First-principles data

With GGA-PBEsol, we obtain for ordered Sn₀.₅Ge₂.₅C [Cmm2, No. 35] a lowest optical-branch frequency at the BZ center (negative for an imaginary mode) of 72.76 cm-1.

Calculations on CdZnSn₂Sb₄ [I4̄, No. 82] with SevenNet-l3i5 (machine-learned potential) yield a lowest optical-branch frequency at the BZ center (negative for an imaginary mode) of 26.55 cm-1.

Calculations on AlLa2Y [I-4m2] with PET-MAD-S 1.6 (machine-learned potential) yield a lowest optical-branch frequency at the BZ center (negative for an imaginary mode) of 21.45 cm-1.

Calculations on NbB₄ [Immm, No. 71] (in the CrB₄ lattice) with HSE yield a lowest optical-branch frequency at the BZ center (negative for an imaginary mode) of 431.9 cm-1.

Calculations on TiNb₂Co [Imm2, No. 44] with MACE-MPA-0 (machine-learned potential) yield a lowest optical-branch frequency at the BZ center (negative for an imaginary mode) of 93.58 cm-1.

With DFT-LDA, we obtain for rock-salt strontium oxide [Fm3̄m, No. 225] (+1.6% (001) biaxial strain) a lowest optical-branch frequency at the BZ center (negative for an imaginary mode) of 180.8 cm-1, an orientationally averaged electronic relative permittivity ε_r,∞ of 3.858, a mean long-wavelength refractive index of 1.964 and a birefringence Δn (n_e − n_o) of 0.005. Experimentally, unstrained SrO (Fm-3m) has a refractive index of 1.87 (average index). Experimentally, unstrained SrO (NaCl type, Fm-3m) has an electronic permittivity of 3.31.

Calculations on TiMoN₂ [I4₁/amd, No. 141] with GGA-PBEsol yield a lowest optical-branch frequency at the BZ center (negative for an imaginary mode) of -209.7 cm-1.

Calculations on Ba₄SbTe₂Cl [I4/mmm, No. 139] with DFT-LDA yield a lowest optical-branch frequency at the BZ center (negative for an imaginary mode) of 39.67 cm-1.

With DFT-LDA, we obtain for Ag₂Ga₂STe₃ [C2, No. 5] (at a pressure of 1.5 GPa) a lowest optical-branch frequency at the BZ center (negative for an imaginary mode) of 22.55 cm-1.

With r²SCAN, we obtain for Mg₅CdS₂Se₂Te₂ [P1, No. 1] a lowest optical-branch frequency at the BZ center (negative for an imaginary mode) of 48.19 cm-1.

Calculations on La4Au3Zn [P4/mmm] (at 8 GPa) with GGA-PBEsol yield a lowest optical-branch frequency at the BZ center (negative for an imaginary mode) of 36.70 cm-1.

Calculations on TiNbW₂N₄ [Pmm2, No. 25] with GGA-PBEsol yield a lowest optical-branch frequency at the BZ center (negative for an imaginary mode) of 112.4 cm-1, an electron-phonon interaction constant lambda of 0.529 and a mean free path of electrons at 300 K of 4.113 nm.

With HSE, we obtain for Cu3Au-type TiPt₃ (in the HfPt₃ lattice) a lowest optical-branch frequency at the BZ center (negative for an imaginary mode) of 80.24 cm-1.

Calculations on SiSSe [Ima2, No. 46] with r2SCAN+D3(BJ) yield a lowest optical-branch frequency at the BZ center (negative for an imaginary mode) of 63.87 cm-1.

With HSE, we obtain for InScO₃ [Imma, No. 74] a lowest optical-branch frequency at the BZ center (negative for an imaginary mode) of 59.11 cm-1.

Calculations on ZnHfN2 [I-42d] with PET-MAD-S 1.6 (machine-learned potential) yield a lowest optical-branch frequency at the BZ center (negative for an imaginary mode) of 136.8 cm-1.

With r²SCAN, we obtain for Hg₂Zn₄SeTe₅ [P3m1, No. 156] a lowest optical-branch frequency at the BZ center (negative for an imaginary mode) of 18.08 cm-1.

Calculations on CaCuF₄ [P2₁/c, No. 14] with r²SCAN yield a lowest optical-branch frequency at the BZ center (negative for an imaginary mode) of 39.05 cm-1.

With PBEsol+D3(BJ), we obtain for K₂CdSnBi₂ [P3m1, No. 156] a lowest optical-branch frequency at the BZ center (negative for an imaginary mode) of 22.12 cm-1.

With rVV10, we obtain for Au₄H₄SeS₃ [Cm, No. 8] (-2.4% (100) biaxial strain) a lowest optical-branch frequency at the BZ center (negative for an imaginary mode) of 34.70 cm-1.

Calculations on ScGa₂AlN₄ [I4̄, No. 82] with PET-MAD-S 1.6+D3(BJ) (machine-learned potential) yield a lowest optical-branch frequency at the BZ center (negative for an imaginary mode) of 215.9 cm-1.

With DFT-LDA, we obtain for MoSi2-type Au₂Al (biaxially strained by +1% in the (001) plane, cell otherwise fixed) a lowest optical-branch frequency at the BZ center (negative for an imaginary mode) of 101.9 cm-1.

Calculations on Ti₆Nb₄CoPd [I4/mmm, No. 139] (+1% (110) biaxial strain) with MACE-MPA-0 (machine-learned potential) yield a lowest optical-branch frequency at the BZ center (negative for an imaginary mode) of 70.68 cm-1.

Calculations on KRbTl2O2 [Cm] with r²SCAN yield a lowest optical-branch frequency at the BZ center (negative for an imaginary mode) of 51.16 cm-1, an orientationally averaged electronic relative permittivity ε_r,∞ of 4.540 and a mean long-wavelength refractive index of 2.131.